Computed values

We ran DFT (r2SCAN) on Fe<sub>2</sub>K<sub>3</sub>Li<sub>4</sub>S<sub>6</sub> (space group C2/m, No. 12) and found that its volume is 21 Å³/atom.
We ran DFT-PBE on Na2LuIO6 (space group Pc) and found that its volume is 13 Å³/atom.